Computed values

Within r2SCAN meta-GGA, MgZrN2 (R-3m) is found to have a volume of the conventional unit cell (hexagonal axes, Z = 3) of 137.3 Å³. Within r²SCAN+U, MoF4 (Im-3m) is found to have a volume of the conventional unit cell (Z = 2) of 109.3 Å³. PbFe<sub>2</sub> (P-3m1, No. 164) was studied in PET-OMat-S (machine-learned potential), where its volume of the conventional unit cell (6 atoms) equals 96.45 Å³. Within r²SCAN+rVV10, Au<sub>4</sub>Fr<sub>4</sub>SeS<sub>3</sub> (Imm2, No. 44) is found to have a volume of the conventional unit cell of 832.1 Å³ and a number of atoms in the cell of 24. TaMo2 (P4/mmm) was studied in DFT (PBEsol), where its volume of the conventional unit cell equals 95.93 Å³ and its number of atoms in the cell equals 6. NaVO<sub>3</sub> (sodium trioxovanadate(V)) (Cc, No. 9) was studied in r2SCAN meta-GGA, where its volume of the conventional unit cell equals 221.4 Å³ and its number of atoms in the cell equals 20. Within DFT (PBEsol), W<sub>2</sub>V (I4/mmm, No. 139) is found to have a volume of the conventional unit cell of 88.17 Å³ and a number of formula units Z of 2. SiC (silicon carbide) (C2/c, No. 15) was studied in HSE06 hybrid DFT, where its volume of the conventional unit cell (160 atoms) equals 1672 Å³ and its volume per atom equals 10.45 Å³. Pd<sub>2</sub>ZrMg (Fm-3m, No. 225) was studied in r2SCAN meta-GGA, where its volume of the conventional unit cell equals 277.0 Å³ and its number of atoms in the cell equals 16. Within r2SCAN meta-GGA, theta-tantalum mononitride (P-6m2, No. 187) is found to have a volume of the conventional unit cell of 21.54 Å³ and a number of formula units Z of 1. Within HSE06 hybrid DFT, Nb3Ni2 (I4/mmm) is found to have a volume of the conventional unit cell of 147.1 Å³, a number of formula units Z of 2 and a volume per atom of 14.71 Å³. AgCs<sub>2</sub>Cl (R3m, No. 160) was studied in r2SCAN meta-GGA, where its volume of the conventional unit cell (hexagonal axes, Z = 3) equals 575.4 Å³ and its volume per atom equals 47.95 Å³. MnCo2Sn (P4/mmm) was studied in vdW-DF2, where its volume of the conventional unit cell equals 58.10 Å³, its number of atoms in the cell equals 4 and its volume per atom equals 14.53 Å³. ScYLa<sub>2</sub>O<sub>6</sub> (R3, No. 146) was studied in MACE-MPA-0 (machine-learned potential), where its volume of the conventional unit cell (hexagonal axes, 30 atoms) equals 463.2 Å³ and its volume per atom equals 15.44 Å³. Al<sub>16</sub>Ti<sub>16</sub>Hf<sub>15</sub>Y (P-3m1, No. 164) was studied in r2SCAN meta-GGA, where its volume of the conventional unit cell (Z = 1) equals 878.9 Å³. PdMnAs (P-62m, No. 189) was studied in DFT (PBE), where its volume of the conventional unit cell equals 144.9 Å³ and its number of atoms in the cell equals 9. Within r²SCAN+rVV10, BaTb2S4 (Pnma) is found to have a volume of the conventional unit cell of 717.6 Å³, a number of atoms in the cell of 28 and a volume per atom of 25.63 Å³. IrGe<sub>2</sub> (Fm-3m, No. 225) was studied in r2SCAN meta-GGA, where its volume of the conventional unit cell equals 207.4 Å³, its number of atoms in the cell equals 12 and its volume per atom equals 17.28 Å³. GaIr<sub>6</sub>Fe (P4/mmm, No. 123) was studied in r2SCAN meta-GGA, where its volume of the conventional unit cell (Z = 1) equals 112.1 Å³ and its volume per atom equals 14.01 Å³. Within vdW-DF2, hexagonal rhenium diboride is found to have a volume of the conventional unit cell (Z = 2) of 57.54 Å³. PbNaKN<sub>2</sub> (P-4m2, No. 115) was studied in DFT (PBE), where its volume of the conventional unit cell (Z = 1) equals 108.3 Å³. Au (gold) (I4/mmm, No. 139) was studied in r2SCAN meta-GGA, where its volume of the conventional unit cell (2 atoms) equals 36.02 Å³ and its volume per atom equals 18.01 Å³. Within r2SCAN meta-GGA, NiNb<sub>2</sub>Si<sub>2</sub> (Immm, No. 71) is found to have a volume of the conventional unit cell (10 atoms) of 141.3 Å³ and a volume per atom of 14.13 Å³. SnAuSrF<sub>7</sub> (P-1, No. 2) was studied in r2SCAN meta-GGA, where its volume of the conventional unit cell (20 atoms) equals 379.6 Å³. V<sub>3</sub>AsN (Cmcm, No. 63) was studied in DFT (PBEsol), where its volume of the conventional unit cell equals 231.4 Å³, its number of atoms in the cell equals 20 and its volume per atom equals 11.57 Å³. Within DFT (PBE), ZnHg<sub>2</sub>S<sub>2</sub>Se (P3m1, No. 156) is found to have a volume of the conventional unit cell of 155.0 Å³ and a number of formula units Z of 1. Within DFT-LDA, CuIrRuW (Pmmm, No. 47) is found to have a volume of the conventional unit cell (Z = 1) of 53.55 Å³. Within r2SCAN meta-GGA, MgLuNi4 (F-43m) is found to have a volume of the conventional unit cell (24 atoms) of 325.5 Å³. MnZrGe (Pnma, No. 62) was studied in DFT (PBE), where its volume of the conventional unit cell equals 199.9 Å³, its number of formula units Z equals 4 and its volume per atom equals 16.66 Å³. Ni<sub>2</sub>Th<sub>2</sub>CmN<sub>5</sub> (Immm, No. 71) was studied in r2SCAN meta-GGA, where its volume of the conventional unit cell equals 268.2 Å³ and its number of atoms in the cell equals 20. Within r2SCAN meta-GGA, Cu<sub>2</sub>PdCoSc<sub>4</sub> (R-3m, No. 166) is found to have a volume of the conventional unit cell (hexagonal axes) of 405.4 Å³, a number of atoms in the cell of 24 and a volume per atom of 16.89 Å³. Al<sub>3</sub>AgCo<sub>2</sub> (P4/mmm, No. 123) was studied in r²SCAN+rVV10, where its volume of the conventional unit cell equals 76.85 Å³ and its number of atoms in the cell equals 6.